First-principles data

CaBr2·6H2O [P321], H vacancy defect (VH), 6g (0.1, 0.42, 0.1) / r2SCAN+rVV10 with HSE06 band edges / unpaired electrons (charge +1) 0.00 / unpaired electrons (charge 0) 1 / unpaired electrons (charge -1) 0.00
intermetallic Sr5Ga2Al3Sn [P-6m2] / r²SCAN / electrons per atom (filled shells, Sn 5s) 1.7 / band centre from the Fermi level (filled shells, Sn 5s) -6.68 eV / electrons per atom (filled shells, Sn 5p) 4.2 / band centre from the Fermi level (filled shells, Sn 5p) -1.22 eV
Fr2TlLuF6 [Fm-3m] / r²SCAN / field gradient Vzz (Fr) 0.00 ×10²¹ V/m² / field gradient Vzz (Tl) 0.00 ×10²¹ V/m² / field gradient Vzz (Lu) 0.00 ×10²¹ V/m² / field gradient Vzz (F) 1.61 ×10²¹ V/m² / field gradient's asymmetry (F) 0.00
ordered Ba0.5Ca0.5Ag [P4/mmm] / r²SCAN / shear modulus 13.9 GPa / Young's modulus 36.2 GPa / Poisson ratio 0.30 / density 5.57 g/cm³ / hydrostatic bulk modulus 30.8 GPa / universal anisotropy index 0.45